Simulation summary

Formula & Symmetry & System & experimental value & Method & Remark & Result \\
\hline
orthorhombic MnCr$_2$MoO$_8$ & No. 65 & - & - & r²SCAN+U & - & unscreened free-carrier plasma energy ħω_p 1.57 eV; minimum unscreened plasma energy over polarizations 1.11 eV; lowest plasmon energy ħω_pl 0.75 eV; width of the transparency window above the plasmon 0.17 eV; solar absorptance of an opaque sample 74 %; visible light transmission (VLT) through a 10 nm film 55 % \\
HfSe3 & P21/m & - & - & r²SCAN+rVV10 & - & m$_e$* at 2° from a 0.13 m0; electron effective mass at 2° from c* 4.2 m0; electron effective mass along b 7.9 m0 \\
orthorhombic PbHfS$_3$ & No. 62 & - & - & r2SCAN & - & hole effective mass along the a axis 0.86 m0; m$_h$* (∥ b) 0.88 m0; hole eff. mass (c direction) 2.5 m0 \\
NbMo & R-3m & - & Nb0.5Mo0.5 (alloy, bcc, Im-3m): Debye temperature = 380 K (calorimetric) & PET-OMAD-S (machine-learned potential) & - & θ$_D$ from the mean sound velocity 280.5 K \\
tetragonal CuHg$_2$AlS$_4$ & No. 82 & copper-on-mercury antisite defect, 2b site (0, 0, 0.5) & - & r²SCAN with HSE06 band edges & further charges may be stable & charge-state transition level (-1/0) referenced to the VBM 0.50 eV; charge-state transition level (-1/0) under the CBM 0.84 eV \\
orthorhombic dimolybdenum carbide (101)/tetragonal titanium aluminide (110) & - & - & - & r²SCAN+rVV10 & - & interface separation energy 3.88 J/m^2; minimum interfacial distance 2.03 angstrom; work function of the film minus that of the substrate 0.0980 eV \\
orthorhombic Mg$_8$In$_3$Ga$_2$ & No. 65 & - & - & r2SCAN & - & unscreened free-carrier plasma energy ħω_p 3.98 eV; minimum unscreened plasma energy over polarizations 3.69 eV; lowest plasmon energy ħω_pl 11.60 eV; Q$_{LSP}$ (−ε′/ε″) at 633 nm 0.07; solar absorptance of an opaque sample 34 %; visible light transmission (VLT) through a 10 nm film 11 % \\
NiInPaS3 & Cmcm & - & - & r²SCAN shifted to the HSE06 gap & - & refractive index n (λ → ∞) 3.24; electronic dielectric constant 10.5; index of refraction n for 589 nm light 3.83; long-wavelength birefringence 0.630; birefringence at a wavelength of 589 nm 1.212; energy at which direct absorption first reaches 1 per micrometre 1.40 eV \\
MnSbSe4 & C2/m & - & - & r²SCAN+rVV10 & without LO-TO splitting & highest-frequency Γ mode without LO–TO splitting 279 cm⁻¹ \\
zinc-blende ZnS & F-43m & Cl on S's site next to Cl on S's site & - & HSE06 & - & metastable charge-state transition level (+1/+2) referenced to the VBM 2.99 eV; metastable charge-state transition level (+1/+2) under the CBM 0.38 eV \\
Li4Au2CdAl & P-4m2 & - & - & r2SCAN & - & interband imaginary permittivity ε″ at 3 eV 2.9; interband imaginary permittivity ε″ at 5 eV 6.3 \\
monoclinic ordered Ga$_{1.5}$Al$_{0.5}$Se$_{0.5}$Te$_{2.5}$ & No. 8 & - & - & PBEsol & - & formation energy per atom -0.33 eV atom⁻¹ \\